* Pt8In2As (P4/mmm): r2SCAN, harmonic r2SCAN vibrational entropy at 298 K 455 J/(mol K), maximum Γ-point phonon frequency ω_max (r²SCAN, no non-analytic term correction) 226 cm^-1, phonon ω_min (r2SCAN, negative if imaginary, else 0) 0 cm^-1, min ω_opt(Γ) (r2SCAN, < 0 if imaginary) 49 cm^-1, centre of gravity of the r²SCAN vibrational density of states 119 cm^-1, E_ZPE (r2SCAN) 22.1 meV per atom